Simulation summary

Er4Ir7Ge6 (space group Im-3m, no. 229); r2SCAN; unit cell volume (34 atoms) 573.2 Å³
Fe5Sb4 (space group P63/mmc); PBE; unit cell volume (18 atoms) 300.8 Å³
ScNiGa2 (space group Cmcm, no. 63); r2SCAN; unit cell volume (Z = 4) 244.6 Å³
MgZr3O (space group Pm-3m, no. 221); r2SCAN; unit cell volume 91.45 Å³; number of formula units Z 1